DFT results

Ca2LaNi in P4mm / r2SCAN / volume of the unit cell 124.1 Å³ / number of formula units Z 1 / volume per atom 31.04 Å³
PNO in I212121 / r2SCAN / unit cell volume 148.6 Å³ / number of atoms in the cell 12
La2AuP2O in C2/m / r²SCAN+rVV10 / cell volume V 501.6 Å³ / number of formula units Z 4
tetragonal BaTiO3 in P4mm / PBE+SOC / unit cell volume 66.45 Å³ / number of formula units Z 1 / volume per atom 13.29 Å³
SiGe in C2/m / PET-MAD-S 1.6 (machine-learned potential) / volume of the conventional unit cell (16 atoms) 342.2 Å³
MgIn2Ga in Cmcm / r2SCAN / unit-cell volume 376.0 Å³ / number of atoms in the cell 16
ScMnP in P4/nmm / r2SCAN / unit cell volume 92.46 Å³ / number of formula units Z 2
InGaO3 in C2/m / r2SCAN / unit cell volume (20 atoms) 231.8 Å³
Fe2PtNi in R-3m / PBEsol / unit cell volume (hexagonal axes, 12 atoms) 148.2 Å³
Ge3P4 in Fd-3m / HSE06 / volume of the unit cell 1069 Å³ / number of formula units Z 8 / volume per atom 19.08 Å³
Bi2SbAsSe2Te4 in Pm / HSE06+D3(BJ) / volume of the conventional unit cell 286.5 Å³ / number of atoms in the cell 10 / volume per atom 28.65 Å³
HfZrSn2O8 in Pmmm / PET-OMat-S (machine-learned potential) / cell volume V 153.4 Å³ / number of atoms in the cell 12
Pb2CdSnS4 in R-3m / PET-OMat-S (machine-learned potential) / unit-cell volume (hexagonal axes, 24 atoms) 597.5 Å³
La3NiAl in P4_2/mnm / r2SCAN / cell volume V 544.0 Å³ / number of formula units Z 4 / volume per atom 27.20 Å³
Sr3LaV3O10 in P4/mmm / r2SCAN / unit cell volume 415.5 Å³ / number of atoms in the cell 34
CeTcPN in P4/nmm / r2SCAN / volume of the unit cell (8 atoms) 133.8 Å³
Mn2SiTe4 in Pccm / r²SCAN+rVV10 / unit cell volume (Z = 2) 437.8 Å³ / volume per atom 31.27 Å³
BaCu2Sn in R-3m / WC / unit-cell volume (hexagonal axes, Z = 3) 290.1 Å³
CaLaMn4As4 in P4/mmm / HSE06 / cell volume (10 atoms) 215.8 Å³ / volume per atom 21.57 Å³
Y4IrS3 in Cmmm / PBEsol / volume of the unit cell 340.8 Å³ / number of atoms in the cell 16
SiO2 in C2/c / r2SCAN / volume of the conventional unit cell 950.0 Å³ / number of formula units Z 28 / volume per atom 11.31 Å³
Yb2PdPb in Fm-3m / PBE / unit cell volume 404.8 Å³ / number of formula units Z 4
GaSi4As in Imm2 / r2SCAN / cell volume 251.9 Å³ / number of atoms in the cell 12
Cd2SSe in P3m1 / r2SCAN / volume of the conventional unit cell 108.6 Å³ / number of atoms in the cell 4